Simulation summary

ScHf [Pmma] by DFT-r2SCAN → unit cell volume (4 atoms) 92.64 Å³
Cu4AgPt3 [Pmm2] by DFT-r2SCAN → unit cell volume (Z = 1) 110.1 Å³, volume per atom 13.77 Å³